Simulation summary

r2SCAN predicts that Co8Rh2Pt (C2/m, monoclinic) has a ρλ along the worst axis of 10.2 ×10⁻¹⁶ Ω m² and a transport spin polarization Pt of 34 %. PBEsol predicts that Al4CO4 (Cmc2_1, orthorhombic) (under uniaxial strain of +2% in the [010] direction) has a static εr of 6.3. HSE06 predicts that CsH (P63/mmc) has a theoretical Eg of 3.08 eV. Measurements on CsH (Fm-3m) find a band gap of 4.4 eV (at zero pressure). PBEsol predicts that YAP (YAlO3) has a static εr of 17.1. When it is measured, the static permittivity is 15.7 (at 10 GHz). r²SCAN with HSE06 band edges gives a S vacancy in Ag2Ga2SeS3 (C2, monoclinic) (Wyckoff site 4c, atomic coordinates 0.25, 0.23, 0.29) a luminescence band width at 300 K for capture of a hole by the defect with charge -1 of 0.28 eV. r²SCAN+U gives Cs2KNiF6 (I4/mmm, tetragonal) a volume of 17.8 Å³/atom. r2SCAN gives YCo2SnC (Cmcm, orthorhombic) a centroid of the occupied Sn 5p PDOS (EF = 0) of -3.25 eV, a per-atom electron population of the occupied C(2p) states of 3.2 and a centroid of the occupied C 2p PDOS (EF = 0) of -4.23 eV. r2SCAN predicts that BaSrSe4Te2 (P-4) (1 + 1 superlattice) has a harmonic average of the effective mass of holes over crystal directions of 0.829 mₑ.